Computed values

Crystal & Symmetry & Method & Remark & Formation energy [eV per atom] \\
\hline
UNp4S10 & I4/m & r2SCAN & - & -1.86 \\
ScRh$_{3}$P$_{2}$ & C2/m, no. 12 & r2SCAN & - & -1.07 \\
TaVB$_{4}$ & Immm, no. 71 & r2SCAN & - & -0.72 \\
Co$_{2}$Al$_{3}$ & I4/mmm, no. 139 & r2SCAN & - & -0.46 \\
YHfIn$_{2}$ & P4/mmm, no. 123 & PBEsol & - & -0.28 \\
Ba$_{2}$Ca$_{3}$Rh$_{2}$ & C2/m, no. 12 & r2SCAN & - & -0.23 \\
ThCo2Si2 & I4/mmm & r2SCAN & - & -0.74 \\
Nb2AuCuS4 & P-3m1, No. 164 & r2SCAN & - & -0.94 \\
AlGa$_{3}$P$_{3}$As & R3m, no. 160 & HSE06 & - & -0.54 \\
ZrTa2Ti3 & P4/mmm & optB86b-vdW & - & 0.08 \\
Sr3Ca2Al5Sn & P-6m2 & r2SCAN & - & -0.39 \\
CrMnCo$_{2}$ & I4/mmm, no. 139 & r2SCAN & - & 0.04 \\
CaAl$_{2}$Te$_{4}$ & I422, no. 97 & r2SCAN+rVV10 & - & -0.90 \\
NiGeWO$_{6}$ & Pbcn, no. 60 & r2SCAN+U & - & -1.91 \\
Pr$_{5}$Ge$_{3}$C & P6$_{3}$/mcm, no. 193 & r2SCAN & - & -0.69 \\
Zr2Zn2Al3In & Fmmm & HSE06 & - & -0.46 \\
K4Li4SeS3 & I4mm & PBEsol & - & -1.24 \\
BiMnIn$_{2}$Se$_{6}$ & C2/c, no. 15 & r2SCAN+rVV10 & - & -0.57 \\
barium hexaferrite (BaFe$_{12}$O$_{19}$) & - & r2SCAN+D3 & D3 may have made this false & -1.81 \\
Pd4In & C2/m & r2SCAN & - & -0.37 \\
RbAc$_{5}$P$_{4}$Te$_{2}$ & P$\bar{3}$m1, no. 164 & r2SCAN & - & -1.73 \\
InCr4S8 & F-43m & r2SCAN & - & -0.93 \\
RuNiAl & Cmcm, no. 63 & r2SCAN+rVV10 & doubtful: it includes the strain energy of another functional's geometry & -0.25 \\
Rb2CrF5 & Pnma & r2SCAN+U & - & -3.13 \\